DFT results

Ni2Co2Ir (P4/n), 2/2 superlattice; PBEsol; density ρ 12.77 g cm⁻³; mean distance to the closest neighbouring atom 2.483 Å; lattice parameter along the a axis 5.595 Å; cell length c 7.103 Å; average nearest-neighbor distance around Ni (CN = 12) 2.510 Å; average nearest-neighbor distance around Co (CN = 12) 2.499 Å
Cu2BaSi(100) slab (Pmmn), thickness t = 8.3 Å; HSE06; E_vac − E_F 2.80 eV
B2 RuSi, sheared by +2.25% between the [110] and [001] axes; HISS; DOS within ~0.2 eV of E_F 0.121 states/eV per atom; energy difference ΔE with respect to the unstrained lattice 1.819 meV atom⁻¹; tangential stress 2.165 GPa
AlCs3O3(110) slab (P2_1/c), top layer Cs (out of CsO), then O, Cs (out of CsO), O, Cs, Al and 2 O, from the bulk band edges; HSE06; surface electron affinity -0.88 eV
ZnCu2SiTeS3 (Cm), Si vacancy defect; r²SCAN with HSE06 band edges (remark: further charges may be stable); photoluminescence linewidth at 300 K for recombination of a conduction-band electron with the defect in charge state +1 0.38 eV
amorphous Si–P–O (24 at.% Si, 8 at.% P and 68 at.% O); r²SCAN+rVV10 (remark: a learned potential made the glass; this method failed its lab check; its conductivities tend to be low); κ_AF(100 K) 0.403 W/(m K); κ_AF(150 K) 0.556 W/(m K); κ_AF(200 K) 0.663 W/(m K); κ_AF(250 K) 0.743 W/(m K); κ_AF(400 K) 0.887 W/(m K); κ_AF(500 K) 0.940 W/(m K)
amorphous Y2O3, interstitial C atom, site-averaged, E_F at VBM, referenced to graphite; r2SCAN (remark: the same calculation in HSE06 failed its lab check; a learned potential made the glass); ΔE_f (charge state +4) -5.17 eV; ΔE_f (charge state +3) -2.66 eV; ΔE_f (charge state +2) -1.60 eV; ΔE_f (charge state +1) 1.25 eV; ΔE_f (charge state 0) 4.15 eV; ΔE_f (charge state -1) 6.69 eV
orthorhombic MnNaO2; r²SCAN+U; vibrational free energy at 50 K 63 meV atom⁻¹; vibrational free energy at 100 K 62 meV atom⁻¹; vibrational free energy at 200 K 54 meV atom⁻¹; vibrational free energy at 298 K 38 meV atom⁻¹; vibrational free energy at 600 K -47 meV atom⁻¹; vibrational free energy at 1000 K -216 meV atom⁻¹